Calculated properties

Crystal  Symmetry  Case  Method  Share of the heat-carrying phonons' scattering that is by four-phonon collisions at 300 K by the Boltzmann equation in r2SCAN+U [%]  Free path beyond which half of the heat is carried at 300 K by the Boltzmann equation in r2SCAN+U [nm]
VO₂ (vanadium dioxide)  Pbca  temperature: 300  r2SCAN+U  2.9  34.0